Calculated properties

Within PBEsol, NbRu₅Si₄ (space group P4/mmm, no. 123) is found to have a conventional cell volume (10 atoms) of 129.1 Å³.